DFT results

We ran r2SCAN+rVV10 on WS₂ monolayer/Td-MoTe₂ and found that its energy per unit area to separate the interface into unrelaxed slabs is 0.270 J m⁻², its interfacial spacing is 3.449 Å, its contact work function is 4.731 eV and its shift of the vacuum level caused by the 2D overlayer is 0.063 eV.

When MoTe₂ monolayer/VS₂ is calculated with r2SCAN+rVV10, the energy per unit area to separate the interface into unrelaxed slabs is 0.343 J m⁻², the interfacial spacing is 3.44 Å, the contact work function is 5.68 eV and the shift of the vacuum level caused by the 2D overlayer is -0.659 eV.

We ran r2SCAN+rVV10 on TiS₃ monolayer/Mo(110) (remark: the sheet didn't stay whole) and found that its energy per unit area to separate the interface into unrelaxed slabs is 5.87 J m⁻², its interfacial spacing is 1.79 Å, its contact work function is 4.72 eV and its shift of the vacuum level caused by the 2D overlayer is 0.103 eV.

We ran r2SCAN+rVV10 on ZrS₂ monolayer/CoSi₂(111) and found that its energy per unit area to separate the interface into unrelaxed slabs is 0.534 J m⁻², its interfacial spacing is 2.51 Å, its contact work function is 5.24 eV and its shift of the vacuum level caused by the 2D overlayer is 0.0345 eV.

We ran r2SCAN+rVV10 on ZrS₃ monolayer/IrTe₂ and found that its energy per unit area to separate the interface into unrelaxed slabs is 0.290 J m⁻², its interfacial spacing is 3.42 Å and its contact work function is 5.17 eV.

When GaS monolayer/TaN(110) is calculated with r2SCAN+rVV10 (remark: the sheet didn't stay whole), the energy per unit area to separate the interface into unrelaxed slabs is 2.387 J m⁻², the interfacial spacing is 2.284 Å, the contact work function is 4.425 eV and the shift of the vacuum level caused by the 2D overlayer is 0.249 eV.

When monolayer WSSe (S side down) on Mo(111) is calculated with r2SCAN+rVV10 (remark: the sheet didn't stay whole), the energy per unit area to separate the interface into unrelaxed slabs is 2.02 J m⁻², the interfacial spacing is 1.83 Å, the contact work function is 4.03 eV and the shift of the vacuum level caused by the 2D overlayer is 0.0450 eV.

We ran r2SCAN+rVV10 on SnS monolayer/RuO₂(110) (remark: the sheet didn't stay whole) and found that its energy per unit area to separate the interface into unrelaxed slabs is 1.729 J m⁻², its interfacial spacing is 1.596 Å, its contact work function is 5.483 eV and its shift of the vacuum level caused by the 2D overlayer is -1.196 eV.

We ran r2SCAN+rVV10 on monolayer MoSi2N4 on WSi2(110) and found that its energy per unit area to separate the interface into unrelaxed slabs is 0.392 J m⁻², its interfacial spacing is 3.51 Å, its contact work function is 4.34 eV and its shift of the vacuum level caused by the 2D overlayer is -0.437 eV.

When phosphorene monolayer/W(100) is calculated with r2SCAN+rVV10 (remark: the sheet didn't stay whole), the energy per unit area to separate the interface into unrelaxed slabs is 7.05 J m⁻², the interfacial spacing is 1.57 Å, the contact work function is 4.20 eV and the shift of the vacuum level caused by the 2D overlayer is 0.257 eV.

When HfS₂ monolayer/Ca₂N is calculated with r2SCAN+rVV10, the energy per unit area to separate the interface into unrelaxed slabs is 2.180 J m⁻², the interfacial spacing is 2.238 Å, the contact work function is 3.587 eV and the shift of the vacuum level caused by the 2D overlayer is 1.357 eV.